First-principles data

Formula  Symmetry  Case  Method  Remark  Result  lab value
cubic HfRuIrAl  F-43m  -  HSE06 with spin–orbit coupling  -  undoped conductivity over relaxation time (300 K) 0.00049 ×10¹⁸ per Ω m s; undoped conductivity over relaxation time (600 K) 0.13 ×10¹⁸ per Ω m s; undoped conductivity over relaxation time (900 K) 1.0 ×10¹⁸ per Ω m s  -
rhombohedral LaIrPd2Al4  R-3m  -  r²SCAN  -  mean Bader basin volume (La) 25.4 Å³; mean Bader basin volume (Ir) 26.7 Å³; mean Bader basin volume (Pd) 25.9 Å³; mean Bader basin volume (Al) 10.3 Å³  -
monoclinic LaSiP3(102) slab  P21/c  top layer La, then P, from the bulk band edges  r²SCAN  -  surface ionization energy 4.53 eV  -
In3AlAs2Sb2  R3m  Ge substituting for In (next to 1 As and 3 Sb), 1 in 12  MS1  doubtful: it includes the strain energy of another functional's geometry  substitution energy 0.77 eV  -
rhombohedral bismuth telluride (0001) with a cubic sodium chloride (100) overlayer  -  -  r²SCAN+rVV10 with HSE06 band edges  -  valence offset (film less substrate) -2.18 eV; conduction offset (film less substrate) 4.24 eV  -
G-phase Ti6Co7Al16  -  Ru substitutional on Co (site 1 of 2), 1 out of 7  HLE17  -  density of states within about 0.4 eV of the Fermi level 0.662 states/eV per atom; spin polarisation near the Fermi level -14.23 %; net spin moment of the cell 3.434 μB; largest spin moment on one atom 0.497 μB  -
Y2CoPdO6  P21/c  -  r²SCAN+U  -  elastic constant (C11) 254 GPa; elastic constant (C12) 155 GPa; elastic constant (C13) 123 GPa; elastic constant (C22) 308 GPa; elastic constant (C23) 158 GPa; elastic constant (C33) 246 GPa  -
Ba3GeO  Pnma  -  r²SCAN with spin–orbit coupling  The undoped crystal's own electrons and holes change the coefficient by 10 μV/K or more up to 10¹⁹ per cm³ at 600 K and up to 10²⁰ at 900 K, and the second set's often at heavier doping and lower temperature too. Those values hang on the gap, and on giving electrons and holes the same relaxation time. r2SCAN usually makes a gap too narrow. HSE06 gives these bands a gap of 0.57 eV  undoped Seebeck coefficient (a, 300 K) -121 μV/K; undoped Seebeck coefficient (a, 600 K) -47 μV/K; undoped Seebeck coefficient (a, 900 K) -49 μV/K; undoped Seebeck coefficient (b, 300 K) -423 μV/K; undoped Seebeck coefficient (b, 600 K) -152 μV/K; undoped Seebeck coefficient (b, 900 K) -72 μV/K  -
orthorhombic Ni2NbSn  Cmcm  treated as non-magnetic  r²SCAN  -  density 8.95 g/cm³; cohesive energy 4.92 eV/atom; states at Fermi level 0.51 per eV per atom  Ni2NbSn (AlCu2Mn type, Fm-3m): density = 9.34 g/cm³ (powder, X-ray density)
cubic Cu3WO6  Pa-3  for T = 300 K  r²SCAN  -  cubic forces at classical thermal displacements percent of harmonic 17; four phonon percent of heat carrying phonons scattering 20; tunnelling percent of conductivity 37  -
tetragonal La2Pd2O5  P42/m  -  GGA-PBEsol  -  mean electronic relative permittivity 7.490; long-wavelength refractive index (mean over directions) 2.737  -
cubic ZnMn4Se8  F-43m  -  r²SCAN  -  magnetisation 0.57 T; spin polarisation at Fermi level 100 %  -